DFT results

crystal  space group  method  result
Ga2SbB2P5  Cm  PBEsol  unit cell volume (Z = 2) 377.9 Å³
LuTmO3  R32  r2SCAN  unit cell volume (hexagonal axes) 411.6 Å³; number of atoms in the cell 30
Hg5ZnS2Te4  P3m1  SevenNet-0 (machine-learned potential)  cell volume (12 atoms) 387.9 Å³
NbGa2O5  P-1  r2SCAN  unit-cell volume 517.0 Å³; number of atoms in the cell 48; volume per atom 10.77 Å³
potassium iodate  Pc  r²SCAN+rVV10  conventional cell volume 342.4 Å³; number of atoms in the cell 20
PbSn3Ir  Aem2  PET-MAD-S 1.6 (machine-learned potential)  unit cell volume (Z = 4) 484.1 Å³; volume per atom 24.21 Å³
Mo4ZrU  R3m  r2SCAN  conventional cell volume (hexagonal axes) 338.9 Å³; number of atoms in the cell 18
Pd2NaTe3  R-3m  r2SCAN  cell volume (hexagonal axes, 36 atoms) 1007 Å³
SrIr2As2  I4/mmm  rev-vdW-DF2  conventional cell volume (Z = 2) 203.2 Å³
GaIr3YGd  R3m  PBE  volume of the unit cell (hexagonal axes, 18 atoms) 328.7 Å³
KNbS3  Pm-3m  PBEsol  unit cell volume (5 atoms) 111.5 Å³
Ti8BaNa6O20  R-3  r²SCAN+U  volume of the conventional unit cell (hexagonal axes) 1260 Å³; number of atoms in the cell 105; volume per atom 12.00 Å³
Al2PSb  R3m  r²SCAN+rVV10  unit-cell volume (hexagonal axes) 589.9 Å³; number of formula units Z 6; volume per atom 24.58 Å³
Y3AsS2  Immm  r2SCAN  unit-cell volume (12 atoms) 268.0 Å³
GaIn3As2P2  Amm2  r2SCAN  volume of the unit cell 410.2 Å³; number of formula units Z 2
Al5Co2Y3  P4/mbm  r2SCAN  cell volume 371.4 Å³; number of atoms in the cell 20